Calculated properties

Within r²SCAN+rVV10, C20H10La2O18 [P-1] is found to have an elastic stiffness C11 of 72.9 GPa, an elastic stiffness C12 of 44.7 GPa, an elastic stiffness C13 of 34.8 GPa, an elastic stiffness C22 of 127 GPa, an elastic stiffness C23 of 34.7 GPa and an elastic stiffness C33 of 42.2 GPa.
Within r2SCAN, LaMnRhGe2 [I-4m2] is found to have an elastic stiffness C11 of 182 GPa, an elastic stiffness C12 of 67.2 GPa, an elastic stiffness C13 of 74.8 GPa, an elastic stiffness C33 of 166 GPa, an elastic stiffness C44 of 72.0 GPa and an elastic stiffness C66 of 60.1 GPa.
Within r2SCAN, monoclinic TiSnO4 [Cm] is found to have an elastic stiffness C11 of 349 GPa, an elastic stiffness C12 of 95.1 GPa, an elastic stiffness C13 of 149 GPa, an elastic stiffness C22 of 441 GPa, an elastic stiffness C23 of 106 GPa and an elastic stiffness C33 of 351 GPa.
Within r²SCAN+rVV10, trigonal Cu2Pt(NH3)2(CN)6 [P-3m1] is found to have an elastic stiffness C11 of 30.6 GPa, an elastic stiffness C12 of 25.2 GPa, an elastic stiffness C13 of 13.1 GPa, an elastic stiffness C33 of 20.4 GPa, an elastic stiffness C44 of 6.1 GPa and an elastic stiffness C14 of -3.7 GPa.
tetragonal Fe4Co [I4/mmm] was studied in r2SCAN, where its elastic stiffness C11 equals 276 GPa, its elastic stiffness C12 equals 157 GPa, its elastic stiffness C13 equals 144 GPa, its elastic stiffness C33 equals 261 GPa, its elastic stiffness C44 equals 126 GPa and its elastic stiffness C66 equals 123 GPa.
Within r2SCAN, monoclinic Sr5Ca2 [C2/c] is found to have an elastic stiffness C11 of 24.2 GPa, an elastic stiffness C12 of 8.3 GPa, an elastic stiffness C13 of 7.4 GPa, an elastic stiffness C22 of 23.2 GPa and an elastic stiffness C23 of 9.4 GPa.
monoclinic C8H10Cl2N6Zn [C2/c] was studied in r²SCAN+rVV10, where its elastic stiffness C11 equals 21.5 GPa, its elastic stiffness C12 equals 6.1 GPa, its elastic stiffness C13 equals 7.6 GPa, its elastic stiffness C22 equals 20.0 GPa, its elastic stiffness C23 equals 12.8 GPa and its elastic stiffness C33 equals 33.4 GPa.
monoclinic CaZn4Ge2 [P2/m] was studied in r2SCAN, where its elastic stiffness C46 equals -0.6 GPa.
Within r2SCAN, Er2NiAs2 [P63/mmc] is found to have an elastic stiffness C11 of 188 GPa, an elastic stiffness C12 of 86.3 GPa, an elastic stiffness C13 of 69.2 GPa, an elastic stiffness C33 of 144 GPa and an elastic stiffness C44 of 66.3 GPa.
C8H5Mn2NO8 [P-1] was studied in r²SCAN+rVV10, where its elastic stiffness C11 equals 66.1 GPa, its elastic stiffness C12 equals 24.5 GPa, its elastic stiffness C13 equals 22.7 GPa, its elastic stiffness C22 equals 81.8 GPa, its elastic stiffness C23 equals 25.0 GPa and its elastic stiffness C33 equals 51.9 GPa.
Na3B5O9·H2O [Pca21] was studied in r2SCAN, where its elastic stiffness C11 equals 161 GPa, its elastic stiffness C12 equals 39.1 GPa, its elastic stiffness C13 equals 29.6 GPa, its elastic stiffness C22 equals 108 GPa, its elastic stiffness C23 equals 69.6 GPa and its elastic stiffness C33 equals 108 GPa.
triclinic MnInF3 [P-1] was studied in r²SCAN+U+rVV10, where its elastic stiffness C44 equals 14.0 GPa, its elastic stiffness C55 equals 12.4 GPa, its elastic stiffness C66 equals 9.6 GPa, its elastic stiffness C14 equals 0.3 GPa, its elastic stiffness C15 equals 0.9 GPa and its elastic stiffness C16 equals -3.0 GPa.
Within r²SCAN+rVV10, monoclinic Ba2GdCl7 [P21/c] is found to have an elastic stiffness C46 of 1.7 GPa.
monoclinic La8Sb3As3 [C2] was studied in r²SCAN+rVV10, where its elastic stiffness C44 equals 26.9 GPa, its elastic stiffness C55 equals 42.3 GPa, its elastic stiffness C66 equals 25.2 GPa, its elastic stiffness C15 equals -4.8 GPa, its elastic stiffness C25 equals -8.1 GPa and its elastic stiffness C35 equals -5.9 GPa.
Hf3SiN [Cmcm] was studied in r2SCAN, where its elastic stiffness C11 equals 283 GPa, its elastic stiffness C12 equals 140 GPa, its elastic stiffness C13 equals 123 GPa, its elastic stiffness C22 equals 269 GPa, its elastic stiffness C23 equals 116 GPa and its elastic stiffness C33 equals 370 GPa.
Within r2SCAN, GeO2 [Cc] (remark: elastically unstable) is found to have an elastic stiffness C11 of 59.0 GPa, an elastic stiffness C12 of 14.4 GPa, an elastic stiffness C13 of 14.6 GPa, an elastic stiffness C22 of 48.0 GPa, an elastic stiffness C23 of 7.1 GPa and an elastic stiffness C33 of 53.5 GPa.
hexagonal LaAuGe [P63mc] was studied in r2SCAN, where its elastic stiffness C11 equals 172 GPa, its elastic stiffness C12 equals 70.1 GPa, its elastic stiffness C13 equals 58.6 GPa, its elastic stiffness C33 equals 96.1 GPa and its elastic stiffness C44 equals 42.4 GPa.
Within r2SCAN, α-lithium iodate is found to have an elastic stiffness C11 of 89.7 GPa, an elastic stiffness C12 of 34.4 GPa, an elastic stiffness C13 of 9.5 GPa, an elastic stiffness C33 of 56.7 GPa and an elastic stiffness C44 of 17.7 GPa. As measured, it has a C11 of 82.5 GPa (α, single crystal, constant electric field), a C12 of 31.9 GPa (α, single crystal, constant electric field), a C13 of 9.25 GPa (hexagonal, single crystal, 298 K, constant electric field), a C33 of 55.9 GPa (α, single crystal) and a C44 of 18 GPa (α, hexagonal, single crystal, 293 K, ultrasonic).
BiCrTaO6 [Cmm2] was studied in r²SCAN+U, where its elastic stiffness C11 equals 414 GPa, its elastic stiffness C12 equals 18.1 GPa, its elastic stiffness C13 equals 148 GPa, its elastic stiffness C22 equals 385 GPa, its elastic stiffness C23 equals 113 GPa and its elastic stiffness C33 equals 395 GPa.
Within r2SCAN, orthorhombic MgCoB4 [Pbam] is found to have an elastic stiffness C11 of 482 GPa, an elastic stiffness C12 of 132 GPa, an elastic stiffness C13 of 80.5 GPa, an elastic stiffness C22 of 477 GPa, an elastic stiffness C23 of 81.8 GPa and an elastic stiffness C33 of 374 GPa.
ZrRuAs [P-62m] was studied in r2SCAN, where its elastic stiffness C11 equals 316 GPa, its elastic stiffness C12 equals 139 GPa, its elastic stiffness C13 equals 151 GPa, its elastic stiffness C33 equals 299 GPa and its elastic stiffness C44 equals 92.5 GPa.
rhombohedral Sr2Pd2Zn15 [R-3m] was studied in r2SCAN, where its elastic stiffness C11 equals 145 GPa, its elastic stiffness C12 equals 53.1 GPa, its elastic stiffness C13 equals 43.8 GPa, its elastic stiffness C33 equals 133 GPa, its elastic stiffness C44 equals 31.0 GPa and its elastic stiffness C14 equals -1.0 GPa.
Within r²SCAN+U, monoclinic Ba2VOF6 [Cc] is found to have an elastic stiffness C44 of 32.5 GPa, an elastic stiffness C55 of 30.2 GPa, an elastic stiffness C66 of 31.7 GPa, an elastic stiffness C15 of -11.3 GPa, an elastic stiffness C25 of 2.8 GPa and an elastic stiffness C35 of -6.1 GPa.
Within r2SCAN, rhombohedral CaY2Zn9 [R-3m] is found to have an elastic stiffness C11 of 123 GPa, an elastic stiffness C12 of 46.9 GPa, an elastic stiffness C13 of 46.1 GPa, an elastic stiffness C33 of 146 GPa, an elastic stiffness C44 of 42.2 GPa and an elastic stiffness C14 of -1.1 GPa.
gamma-selenium dioxide was studied in r²SCAN+rVV10, where its elastic stiffness C11 equals 146 GPa, its elastic stiffness C12 equals 13.9 GPa, its elastic stiffness C13 equals 8.7 GPa, its elastic stiffness C22 equals 55.3 GPa, its elastic stiffness C23 equals 22.7 GPa and its elastic stiffness C33 equals 31.3 GPa.
hexagonal Hg3AsS4Cl [P63mc] was studied in r2SCAN, where its elastic stiffness C11 equals 75.8 GPa, its elastic stiffness C12 equals 32.0 GPa, its elastic stiffness C13 equals 16.6 GPa, its elastic stiffness C33 equals 22.9 GPa and its elastic stiffness C44 equals 10.2 GPa.
Within r²SCAN+rVV10 and r²SCAN, orthorhombic Sr2CaP4 [Fdd2] is found to have an elastic stiffness C44 of 33.0 GPa, an elastic stiffness C55 of 27.0 GPa and an elastic stiffness C66 of 32.8 GPa.
triclinic KNa2P3O6N3H3·2H2O [P-1] was studied in r2SCAN, where its elastic stiffness C11 equals 51.0 GPa, its elastic stiffness C12 equals 21.0 GPa, its elastic stiffness C13 equals 21.6 GPa, its elastic stiffness C22 equals 62.6 GPa, its elastic stiffness C23 equals 23.4 GPa and its elastic stiffness C33 equals 62.6 GPa.
orthorhombic La3Ni2Zn2Si4 [Immm] was studied in r2SCAN, where its elastic stiffness C11 equals 191 GPa, its elastic stiffness C12 equals 49.4 GPa, its elastic stiffness C13 equals 60.7 GPa, its elastic stiffness C22 equals 158 GPa, its elastic stiffness C23 equals 65.2 GPa and its elastic stiffness C33 equals 164 GPa.
monoclinic Zn2Ti3O8 [C2/m] was studied in r2SCAN, where its elastic stiffness C44 equals 85.5 GPa, its elastic stiffness C55 equals 75.4 GPa, its elastic stiffness C66 equals 33.6 GPa, its elastic stiffness C15 equals -2.5 GPa, its elastic stiffness C25 equals -9.0 GPa and its elastic stiffness C35 equals -37.3 GPa.
monoclinic LiAgV2O4F4 [P2/c] was studied in r2SCAN, where its elastic stiffness C46 equals -0.5 GPa.
tetragonal HfGa2Al [I-4m2] was studied in r2SCAN, where its elastic stiffness C11 equals 204 GPa, its elastic stiffness C12 equals 107 GPa, its elastic stiffness C13 equals 49.8 GPa, its elastic stiffness C33 equals 221 GPa, its elastic stiffness C44 equals 90.6 GPa and its elastic stiffness C66 equals 134 GPa.